First-principles data

Q: What does HSE06+D3 give for FI2Y (P63/mmc, No. 194)?
A: The calculated smallest direct gap is 3.596 eV.

Q: What does r2SCAN+rVV10 give for hexagonal Sc5Si3(10-10)/tetragonal copper gallium sulfide (101) (remark: this method failed a lab check: work of separation)?
A: The work of separation is 2.21 J/m².

Task: estimate the r2SCAN+rVV10 result for C4H12Cl2FeO4 (P21/c, No. 14).
Answer: mean spins with what they induce (Fe) 4 μB

Measurements on Mn3O14P2Pb3Te (trigonal) find a density of 6.029 g/cm³ (calculated from X-ray cell).
Task: estimate the r2SCAN+U result for dugganite-type Mn3O14P2Pb3Te.
Answer: density 5.91 g/cm³

Task: estimate the DFT (r2SCAN) result for ScTiIrCu (F-43m).
Answer: interband ε2 (3 eV) 8.7 and interband ε2 (5 eV) 13

Q: What does r2SCAN+rVV10 give for ordered Cs0.4Li0.6Br (C2/m, No. 12)?
A: The hole mass (along c) is 0.82 m_e, the hole mass (normal to the bc plane) is 5.3 m_e and the hole mass (along b) is 5.6 m_e.

Q: What does DFT (PBEsol) give for CaCoIn (Pnma, No. 62) (at 1 gigapascals)?
A: The calculated band gap is 0.0 eV.

Task: estimate the DFT (r2SCAN) result for Cu2LuMg (P4/mmm, No. 123).
Answer: formation energy -0.1 eV/atom

In the lab, FeOCl (Pmmn) shows a density of 3.606 g/cm³ (single crystal, X-ray density).
Q: What does r2SCAN+U+rVV10 give for iron oxychloride (Pmmn, No. 59)?
A: The density is 3.62 g/cm³ and the energy above competing phases is 1 meV/atom.

Task: estimate the r2SCAN shifted to the HSE06 gap result for CaGa2O6Te (C2/c, No. 15).
Answer: refractive index at long wavelengths 1.93, electronic permittivity 3.73, refractive index at 589 nm 1.98, birefringence at long wavelengths 0.114, birefringence at 589 nm 0.127 and Abbe number 27

Q: What does r2SCAN+rVV10 give for SbSn5Te4 (I4/m, No. 87)?
A: The wavelength (dip in reflectance) is 530 nm and the reflectance (dip in reflectance) is 69 %.

Task: estimate the r2SCAN+rVV10 result for FrAuNpTe3 (Cmcm).
Answer: energy above hull 0.0 meV/atom, density 8.03 g/cm³ and formation energy with spin-orbit coupling -0.980 eV/atom

Q: What does r2SCAN with HSE06 band edges give for the point defect F_S in sodium metathioborate (R-3c, No. 167) (18e site (0.24, 0, 0.25))?
A: The unpaired electrons (charge +1) is 0.00, the unpaired electrons (charge 0) is 1 and the unpaired electrons (charge -1) is 0.00.

Task: estimate the DFT (r2SCAN) result for AlCo2Ni (Fm-3m, No. 225).
Answer: magnetic moment 0.8 μB/atom

Task: estimate the r2SCAN+U+rVV10 result for Br6MnSnSr (P-31c, No. 163).
Answer: electron density of states mass 1.1 m_e, effective density of conduction states at 300 K 2.8e+19 per cm³, distance to the next conduction band of its spin 0.30 eV, hole mass 1.5 m_e, hole density of states mass 2.5 m_e and effective density of valence states at 300 K 9.7e+19 per cm³

Task: estimate the r2SCAN+rVV10 result for As3Cl2GeLa6 (C2/m, No. 12).
Answer: quadrupole coupling size (Cl) 0.546 MHz and highest NQR line (Cl) 0.273 MHz